First-principles data

PET-OMAD-S (machine-learned potential) predicts that LuBaP2O8 in P-3m1, trigonal has a conventional cell volume of 185.3 Å³ and a number of formula units Z of 1.

r²SCAN predicts that Ga3Cu8Sc in P3m1, trigonal has a conventional cell volume of 160.2 Å³ and a number of formula units Z of 1.